First-principles data

* film of yttrium scandate (110) [Pnma] on single-layer molybdenum disulfide: r2SCAN+rVV10 (remark: an idealized interface; this method failed its lab check) inverse interface capacitance with relaxed ions 5.2 m²/F, added equivalent oxide thickness with relaxed ions 1.8 Å
* film of germanium dioxide (10-10) [P3121] on single-layer tungsten disulfide: r2SCAN+rVV10 (remark: an idealized interface; this method failed its lab check) inverse interface capacitance with relaxed ions 8.2 m²/F, added equivalent oxide thickness with relaxed ions 2.8 Å